Calculated properties

- Au₂Cu₂Sb in P4/mbm: r2SCAN unit cell volume 167.6 Å³, number of formula units Z 2, volume per atom 16.76 Å³
- Hg3Zn2Se5 in R3m: PBEsol unit cell volume (hexagonal axes) 788.5 Å³, number of formula units Z 3, volume per atom 26.28 Å³
- C₄Cl₆N₄S₂ in P-1: r2SCAN+D4 unit cell volume 329.4 Å³, number of formula units Z 1, volume per atom 20.59 Å³
- CdPbTe₂ in P3m1: rSCAN unit cell volume 164.2 Å³, number of formula units Z 1
- TiSi2 in Immm: MACE-MPA-0 (machine-learned potential) unit cell volume 82.82 Å³, number of formula units Z 2
- S₅Se₃Sn₄ in Cm: MACE-MPA-0 (machine-learned potential) unit cell volume 608.0 Å³, number of atoms in the cell 24
- Lu₂P₂SZn in R3m: r2SCAN+rVV10 unit cell volume (hexagonal axes) 369.5 Å³, number of atoms in the cell 18
- LaNi2Si2 in I4/mmm: TM unit cell volume (Z = 2) 158.7 Å³, volume per atom 15.87 Å³
- Cu₂S₂SnTe in Imm2: WC unit cell volume (Z = 2) 268.9 Å³
- Ba₃HfO₉Ti₂ in P-3m1: HSE06 unit cell volume 197.9 Å³, number of formula units Z 1, volume per atom 13.20 Å³
- AuMg5 in P-62m: PET-OMat-S (machine-learned potential) unit cell volume 121.2 Å³, number of atoms in the cell 6, volume per atom 20.21 Å³
- wurtzite indium nitride in P6₃mc: PBEsol unit cell volume 62.00 Å³, number of formula units Z 2
- FeH₆MnNa₂ in P-3m1: PBE unit cell volume 113.3 Å³, number of formula units Z 1
- F₆LiSrTi in Cc: r2SCAN+U unit cell volume (36 atoms) 497.2 Å³, volume per atom 13.81 Å³
- Al₆IrPt₄Rh in I4/mmm: PET-OMat-S (machine-learned potential) unit cell volume 348.2 Å³, number of atoms in the cell 24
- omega-iron: BLYP unit cell volume (3 atoms) 37.65 Å³
- Ag2InTaO5 in P4mm: PET-OMAD-S (machine-learned potential) unit cell volume (9 atoms) 128.3 Å³
- NdNi2Ge2 in I4/mmm: PBE unit cell volume (Z = 2) 171.1 Å³
- GaTiZr₂ in P4/mmm: PBEsol unit cell volume 73.76 Å³, number of formula units Z 1, volume per atom 18.44 Å³
- HfO₉Sc₂Sr₃ in P-3m1: r2SCAN unit cell volume 208.8 Å³, number of atoms in the cell 15
- AsInNSb in R3m: MACE-MPA-0 (machine-learned potential) unit cell volume (hexagonal axes) 567.3 Å³, number of atoms in the cell 24
- ClO₄PaPb₂ in P4/mmm: r2SCAN+rVV10 unit cell volume 135.1 Å³, number of formula units Z 1
- wurtzite boron phosphide in P6₃mc: PET-OMAD-S (machine-learned potential) unit cell volume 46.22 Å³, number of formula units Z 2
- Ge₂SSeSn₂Te₂ in Pmc2₁: optB86b-vdW unit cell volume 430.1 Å³, number of formula units Z 2, volume per atom 26.88 Å³